| Formula | Symmetry | System | Functional | Remark | Result | expt. |
|---|---|---|---|---|---|---|
| NiPtCuAl | P4/nmm, tetragonal | - | DFT-r2SCAN | - | density 11.31 g/cc; E_hull (compound itself excluded from the hull) 34 meV per atom; cohesive energy per atom 5.00 eV per atom; electronic density of states at the Fermi level N(EF) 0.28 per eV per atom | - |
| Re3Se4Cl | P-1, triclinic | 2D form, 2L | optB88-vdW | doubtful: it includes the strain energy of another functional's geometry | cleavage energy 0.43 J/m^2 | - |
| sulfur(II) fluoride | P4_12_12, tetragonal | - | r2SCAN+D4 | - | mean atomic volume 18.0 A^3/atom | - |
| DyNi2Si2 | I4/mmm | - | DFT-PBE | - | density 7.43 g/cc; E_hull (compound itself excluded from the hull) -67 meV per atom; electronic density of states at the Fermi level N(EF) 0.64 per eV per atom | - |
| Ca3SbH(BH4)2 | Pmn21 | no spin | DFT-r2SCAN | - | heat of formation -0.55 eV per atom | - |
| indium monophosphide | - | - | HSE06@PBE | - | theoretical energy band gap 1.33 eV | band gap = 1.35 eV (cubic (-43m)) |
| ThTcRuP2 | I-4m2 | - | DFT-r2SCAN | - | density 9.71 g/cc; E_hull (compound itself excluded from the hull) 11 meV per atom; cohesive energy per atom 6.11 eV per atom; electronic density of states at the Fermi level N(EF) 0.34 per eV per atom | - |
| Al4PAs2Sb | Cm | (010) surface, 10.2 Å film | SevenNet-0 (machine-learned potential) | - | γ_surf 0.56 J/m^2 | - |
| Rb3Cu3As2 | P6_3mc, hexagonal | - | DFT-HSE06 | - | theoretical energy band gap 1.43 eV | - |
| Hf5HgF2 | P3m1, trigonal | - | r2SCAN+rVV10 | - | heat of formation -1.24 eV per atom | - |
| ordered Sn0.375Si0.625 | P-43m, cubic | - | DFT-PBEsol | - | directionally averaged hole effective mass (harmonic mean) 0.159 m_e; isotropic shear modulus μ (Hill approximation) 41.96 GPa; Young's modulus (Voigt–Reuss–Hill average) 104.5 GPa; highest phonon frequency at q = 0 for the cell used in the calculation 423.9 cm^-1; ΔH_mix from the Fd-3m end members Sn and Si 134.7 meV per atom; Poisson's ratio νH in the Hill approximation 0.245 | - |
| wurtzite mercury(II) sulfide | P6_3mc, hexagonal | - | DFT-PBEsol | doubtful | average linear thermal expansion coefficient at 300 K 3.029 10⁻⁶/K; CTE perpendicular to c at 300 K 0.923 10⁻⁶/K | HgS (trigonal, P3121): linear thermal expansion coefficient = 18.1 10⁻⁶/K (in the basal plane, 293 to 473 K); HgS (zincblende, F-43m): linear thermal expansion coefficient = 7.7 10⁻⁶/K (300 K) |
| Sc2PBi | R-3m | - | DFT-PBEsol | - | mean atomic volume 21.7 A^3/atom | - |
| SnGeSi4 | I-4m2 | +4.5% biaxial strain in the (001) plane | DFT-PBEsol | - | mean atomic volume 23.7 A^3/atom | - |
| FeH(OH)F2·H2O | C2/m, monoclinic | - | r2SCAN+rVV10 | - | heat of formation -1.44 eV per atom | - |
| dinickel phosphide | Fm-3m, cubic | wavelength: 633, thickness: 10 | PBEsol, from the optical spectrum | - | plasma frequency ωp of the free electrons 6.72 eV | - |